Calculated properties

Crystal, Symmetry, Case, Functional, Result
CsSr₂Br₅, Immm, -, r²SCAN+rVV10, quadrupole coupling size (Sr) 15.7 MHz; highest NQR line (Sr) 2.58 MHz
SrSi₇N₁₀, Pc, -, r²SCAN+rVV10, net moment 0.0 μB/atom
NiFeO(PO₄), Pnma, "(100) surface, O termination above FeO₂P, from the bulk band edges", r²SCAN+U, surface ionization energy 8.4 eV
SrCaRh₄Sn₄, Cmmm, uniaxial [001] strain of +3%, hybrid DFT (HSE06), "density of states within about 0.2 eV of the Fermi level 0.328 states/eV per atom; energy relative to the unstrained cell 7.820 meV/atom; uniaxial stress, positive in tension 3.522 GPa"
La₅Rh₁₅B₄, P4/mmm, -, DFT (r2SCAN), "electrons per atom (filled shells, B 2p) 2.4; band centre from the Fermi level (filled shells, B 2p) -4.15 eV"
calcite-type GaBO₃, -, -, DFT (r2SCAN), isochoric specific heat at 298 K 0.584 J/(g K)
RbHgF₄, C2/c, -, hybrid DFT (HSE06), sizes of the largest moments within atomic spheres (Hg) 0.35 μB; sizes of the largest moments within atomic spheres (F) 0.17 μB
ScZn₂Ge₃, R3̄m, -, DFT (r2SCAN), net moment 0.0 μB/atom